Calculated properties

r²SCAN+rVV10 predicts that C10H12AgF3N2O2 (space group P-1) has a C–H nearest-neighbor distance of 1.09 angstrom, a C–O nearest-neighbor distance of 1.23 angstrom, a C–F nearest-neighbor distance of 1.34 angstrom, a C–N nearest-neighbor distance of 1.34 angstrom and an Ag–N nearest-neighbor distance of 2.25 angstrom.
r²SCAN+rVV10 predicts that a (1 0 -2) slab of K2 Nd1 P2 S7 (space group P21/c) (top layer K, then S, from the bulk band edges) (remark: 4f levels left out) has a CBM depth below vacuum of 2.67 eV.
r2SCAN meta-GGA predicts that the neutral Vac_Sn defect (4-fold site) in ordered SnGe0.5Si1.5N4 (space group R3m) (28-atom supercell, referenced to the pure elements) has a defect formation enthalpy ΔHf of 7.14 eV.
r2SCAN meta-GGA gives Au2 Ni1 Zn1 (space group P4mm) an average Bader charge of Ni of 0.05 e, an average Bader charge of Au of -0.24 e and an average Bader charge of Zn of 0.43 e.